DFT (LDA) run on Ag2CdSnSTe3 [Cm], Cm order with 50% unlike pairs (remark: doubtful: it includes the strain energy of another functional's geometry) finished: energy per atom referenced to the Cm-ordered phase with 67% unlike pairs = 2.305 meV/atom